First-principles data

Crystal, Symmetry, Theory, Result
Cs₄RbReO₆, "C2/m, No. 12", r2SCAN, rubidium electric field gradient (Vzz) -16.8 ×10²¹ V/m²; asymmetry parameter of the electric field gradient at Rb 0.50; Rb NQCC (absolute value) 54.3 MHz; highest-frequency Rb NQR line 28.3 MHz; rhenium electric field gradient (Vzz) -2.26 ×10²¹ V/m²; asymmetry parameter of the electric field gradient at Re 0.83
Pd₂CuAu₃, "Cmmm, No. 65", r2SCAN, copper electric field gradient (Vzz) -0.29 ×10²¹ V/m²; asymmetry parameter of the electric field gradient at Cu 0.58; Cu NQCC (absolute value) 1.56 MHz; highest-frequency Cu NQR line 0.821 MHz
CsScAmSe₅, "Cmcm, No. 63", r2SCAN+rVV10, cesium electric field gradient (Vzz) 5.86 ×10²¹ V/m²; asymmetry parameter of the electric field gradient at Cs 0.31; Cs NQCC (absolute value) 0.486 MHz; highest-frequency Cs NQR line 0.103 MHz; scandium electric field gradient (Vzz) 1.01 ×10²¹ V/m²; asymmetry parameter of the electric field gradient at Sc 0.60
K₂Pa₂O₅F₂, "I4/mmm, No. 139", r2SCAN, potassium electric field gradient (Vzz) -1.90 ×10²¹ V/m²; asymmetry parameter of the electric field gradient at K 0.00; K NQCC (absolute value) 2.77 MHz; highest-frequency K NQR line 1.38 MHz; protactinium electric field gradient (Vzz) 15.7 ×10²¹ V/m²; asymmetry parameter of the electric field gradient at Pa 0.00
ScTi5, P-62m, r2SCAN, scandium electric field gradient (Vzz) 2.38 ×10²¹ V/m²; asymmetry parameter of the electric field gradient at Sc 0.00; Sc NQCC (absolute value) 12.6 MHz; highest-frequency Sc NQR line 2.71 MHz
C₂H₁₂B₂N₂, "P2₁/c, No. 14", r2SCAN+rVV10, nitrogen electric field gradient (Vzz) -3.59 ×10²¹ V/m²; asymmetry parameter of the electric field gradient at N 0.36; N NQCC (absolute value) 1.78 MHz; highest-frequency N NQR line 1.49 MHz
BaLaCrO₄, "I4mm, No. 107", r2SCAN+U, barium electric field gradient (Vzz) -3.69 ×10²¹ V/m²; asymmetry parameter of the electric field gradient at Ba 0.01; Ba NQCC (absolute value) 21.0 MHz; highest-frequency Ba NQR line 10.5 MHz; lanthanum electric field gradient (Vzz) -11.2 ×10²¹ V/m²; asymmetry parameter of the electric field gradient at La 0.00
SrLaTeSe, "R3m, No. 160", r2SCAN+rVV10, strontium electric field gradient (Vzz) -0.27 ×10²¹ V/m²; asymmetry parameter of the electric field gradient at Sr 0.00; Sr NQCC (absolute value) 1.97 MHz; highest-frequency Sr NQR line 0.328 MHz; lanthanum electric field gradient (Vzz) 0.06 ×10²¹ V/m²; asymmetry parameter of the electric field gradient at La 0.00
Ti₅C₄N, "Immm, No. 71", r2SCAN, nitrogen electric field gradient (Vzz) 0.42 ×10²¹ V/m²; asymmetry parameter of the electric field gradient at N 0.79; N NQCC (absolute value) 0.208 MHz; highest-frequency N NQR line 0.197 MHz
Hf₂TaAu, "P4/mmm, No. 123", r2SCAN, hafnium electric field gradient (Vzz) 4.10 ×10²¹ V/m²; asymmetry parameter of the electric field gradient at Hf 0.00; Hf NQCC (absolute value) 334 MHz; highest-frequency Hf NQR line 71.6 MHz; tantalum electric field gradient (Vzz) 28.4 ×10²¹ V/m²; asymmetry parameter of the electric field gradient at Ta 0.00
Ba₂Pt₆ZnAs, "C2/m, No. 12", r2SCAN, barium electric field gradient (Vzz) 3.06 ×10²¹ V/m²; asymmetry parameter of the electric field gradient at Ba 0.86; Ba NQCC (absolute value) 17.5 MHz; highest-frequency Ba NQR line 9.75 MHz; zinc electric field gradient (Vzz) -9.18 ×10²¹ V/m²; asymmetry parameter of the electric field gradient at Zn 0.26
Cs₃ZnF₆, "C2/m, No. 12", r2SCAN, zinc electric field gradient (Vzz) 0.21 ×10²¹ V/m²; asymmetry parameter of the electric field gradient at Zn 0.26; Zn NQCC (absolute value) 0.625 MHz; highest-frequency Zn NQR line 0.185 MHz